DFT results

## hexagonal RbCd(CO₃)F (P-6c2, #188)
r2SCAN results
elastic stiffness C11: 73.9 GPa
elastic stiffness C12: 33.8 GPa
elastic stiffness C13: 31.8 GPa
elastic stiffness C33: 95.0 GPa
elastic stiffness C44: 14.8 GPa

## triclinic Mo₃O₅ (P-1, #2)
r2SCAN+U results
mass density: 6.42 g/cc
formation energy ΔEcp relative to the most competing phases: 64 meV per atom

## MnSnO4 (I-4m2)
r2SCAN+U results
percentage of solar radiation absorbed by an opaque slab: 77 %
light transmittance τv of a 10 nm layer: 82 %
spectral width of the hyperbolic regime: 0.00 eV
mean imaginary dielectric constant ε₂ due to interband transitions at wavelengths of 800 to 2500 nm: 4.3

## orthorhombic SrLa₂O₄ (Pnma, #62)
r2SCAN results
elastic stiffness C11: 99.2 GPa
elastic stiffness C12: 76.2 GPa
elastic stiffness C13: 40.3 GPa
elastic stiffness C22: 211 GPa
elastic stiffness C23: 77.3 GPa
elastic stiffness C33: 142 GPa

## monoclinic SrZrSi₂O₇ (P2₁/c, #14)
r2SCAN results
E_form: -3.35 eV/atom

## SnGe3Te4 (R3m)
HSE06 with spin-orbit coupling results
ΔEg (smallest vertical gap minus band gap, HSE06 with SOC): 0.00 eV
Eg(HSE06) − Eg(HSE06+SOC): 0.04 eV

## BaIr2Al5 (Immm)
r2SCAN results
remark: metallic, and in good metals electrons carry most of the heat
B/G: 1.18
longitudinal speed of sound: 4.06 km s⁻¹
S-wave velocity VS: 2.56 km s⁻¹
Debye-averaged speed of sound: 2.82 km s⁻¹
characteristic Debye temperature Θ: 304 K
minimum lattice thermal conductivity: 0.67 W/(m K)

## monoclinic Ge₂B₂O₇ (C2/m, #12)
r2SCAN results
atomic volume: 8.5 A^3/atom